DFT results

| Compound | Symmetry | Theory | Result |
|---|---|---|---|
| As4Ba4Cr | P4_2/nmc | r2SCAN+rVV10 | convex hull distance ΔE_hull 75 meV atom⁻¹; atomization energy per atom 3.88 eV/atom; density 4.99 g cm⁻³ |
| Cl7GeRb3 | P4/mbm | r2SCAN+rVV10 | convex hull distance ΔE_hull 46 meV atom⁻¹; atomization energy per atom 3.20 eV/atom; density 3.04 g cm⁻³ |
| Cs2TeSe8 | P-1 | r2SCAN+rVV10 | convex hull distance ΔE_hull 46 meV atom⁻¹; atomization energy per atom 2.79 eV/atom; density 4.57 g cm⁻³; formation enthalpy with spin-orbit coupling -0.456 eV/atom |
| Ba3O9Pd2Th | P-3m1 | r2SCAN | convex hull distance ΔE_hull 66 meV atom⁻¹; atomization energy per atom 5.33 eV/atom; density 7.53 g cm⁻³; formation enthalpy with spin-orbit coupling -2.278 eV/atom |
| C15H19NO4S | P2_1 | r2SCAN+rVV10 | convex hull distance ΔE_hull 153 meV atom⁻¹; atomization energy per atom 4.76 eV/atom; density 1.43 g cm⁻³ |
| CaCuF5 | C2/c | r2SCAN | convex hull distance ΔE_hull 9 meV atom⁻¹; atomization energy per atom 4.24 eV/atom; density 3.42 g cm⁻³ |
| Cs2SSe | P2_1/c | r2SCAN+rVV10 | convex hull distance ΔE_hull 39 meV atom⁻¹; atomization energy per atom 2.96 eV/atom; density 3.97 g cm⁻³ |
| F6Ga2Si | Fm-3m | r2SCAN | convex hull distance ΔE_hull 132 meV atom⁻¹; atomization energy per atom 4.34 eV/atom; density 3.54 g cm⁻³ |
| As2Li2Si | Ibam | r2SCAN | convex hull distance ΔE_hull 48 meV atom⁻¹; atomization energy per atom 3.21 eV/atom; density 3.18 g cm⁻³ |
| Br6Fr2RbY | Fm-3m | r2SCAN+rVV10 | convex hull distance ΔE_hull 31 meV atom⁻¹; density 4.35 g cm⁻³; formation enthalpy with spin-orbit coupling -2.075 eV/atom |
| F6PbRb2 | P-3m1 | r2SCAN | convex hull distance ΔE_hull 0.0 meV atom⁻¹; atomization energy per atom 3.70 eV/atom; density 5.20 g cm⁻³; formation enthalpy with spin-orbit coupling -2.604 eV/atom |
| F9K4O4PTi2 | P2_1/c | r2SCAN | convex hull distance ΔE_hull 0.0 meV atom⁻¹; atomization energy per atom 5.05 eV/atom; density 2.80 g cm⁻³ |